Formula  Symmetry  Theory  Result
triclinic GaInCu2Te2Se2  P1, #1  LDA  unit cell volume (8 atoms) 199.6 Å³
K2Cd2F2BrCl3  Pm  SevenNet-0+D3(BJ) (machine-learned potential)  unit cell volume 268.0 Å³; number of atoms in the cell 10; volume per atom 26.80 Å³